Formula  Space group  Case  Method  Remark  Result
CaZn<sub>7</sub>O<sub>8</sub>  P3m1  Li<sub>Zn</sub> (site 1 of 3), doped with 14.3% lithium  r2SCAN meta-GGA  -  calculated largest E<sub>g</sub> near the Fermi energy 2.125 eV; calculated ε(lowest unoccupied) − ε(highest occupied) 0.000 eV
Ba<sub>2</sub>PdIrO<sub>6</sub>  C2/m  -  r2SCAN shifted to the HSE06 gap  -  refractive index along a* (λ = 589 nm) 2.28; index of refraction for b-polarized light (589 nm) 2.32; refractive index n<sub>c</sub> at 589 nm 3.26
Sc5MgAu4  P4/mmm  -  r2SCAN meta-GGA  -  Drude plasma frequency 4.66 eV; Fermi velocity v<sub>F</sub> (rms) 5.02 ×10⁵ m/s; ρ·λ 11.9 ×10⁻¹⁶ Ω m²; minimum plasma frequency 3.78 eV; maximum plasma energy ħω_p 5.04 eV; ρλ product along the best axis 10.3 ×10⁻¹⁶ Ω m²
TiSnO<sub>4</sub>  Cm  Ti<sub>i</sub>  HSE06 hybrid DFT  -  (+3/+4) defect level above the top of the valence band 2.76 eV; (+3/+4) defect level below the bottom of the conduction band 0.91 eV; (+2/+3) defect level above the top of the valence band 3.33 eV; (+2/+3) defect level below the bottom of the conduction band 0.34 eV
La<sub>2</sub>Ni<sub>16</sub>In  R3m  -  r2SCAN meta-GGA  -  average partial charge on lanthanum by Bader partitioning 1.47 e; average partial charge on nickel by Bader partitioning -0.22 e; average partial charge on indium by Bader partitioning 0.53 e
PbGaNpO<sub>5</sub>  C2/c  -  r2SCAN meta-GGA  -  valence-band hole effective mass at an angle of 11° to the reciprocal axis c* 4.2 m0; hole effective mass along the b axis 16 m0; m* of holes at 11° from the a-axis 21 m0
Pb<sub>3</sub>Bi–a-ZrO<sub>2</sub> interface  -  -  r2SCAN with HSE06 band edges  a learned potential made the glass; doubtful  Φ<sub>Bp</sub> 3.732 eV
purple plague (AuAl<sub>2</sub>)  Fm-3m  -  r2SCAN meta-GGA  -  L* value 65; a* 46; b* value 4; chroma in the CIE L*a*b* colour space 46
ordered Cs<sub>0.5</sub>Li<sub>0.5</sub>Cl  C2/c  -  r2SCAN+rVV10  -  pressure coefficient of the highest-frequency mode 25.7 cm-1/GPa; Grüneisen parameter of the highest-frequency mode 1.02; minimum mode Grüneisen parameter γ<sub>min</sub> (ω ≥ 50 cm-1) 0.5; B 17 GPa
LaAgO3  Ama2  -  SevenNet-l3i5 (machine-learned potential)  -  V/N 15.5 Å³/atom
vertical PtTeS/WSeTe heterostructure of monolayers  -  -  r2SCAN+rVV10  unreliable, as it has next to no gap  interlayer binding energy 17.71 meV Å⁻²; interfacial distance 3.526 Å; interface dipole Δ 0.633 eV
Sr<sub>2</sub>AgCuSe<sub>2</sub>F<sub>2</sub>  P-4m2  valence-band holes  HSE06 + spin-orbit coupling  -  thermoelectric power at 900 K and a carrier density of 1e+18 cm⁻³ 708 μV K⁻¹; thermoelectric power at 900 K and a carrier density of 1e+19 cm⁻³ 510 μV K⁻¹; thermoelectric power at 900 K and a carrier density of 1e+20 cm⁻³ 315 μV K⁻¹; thermoelectric power at 900 K and a carrier density of 1e+21 cm⁻³ 138 μV K⁻¹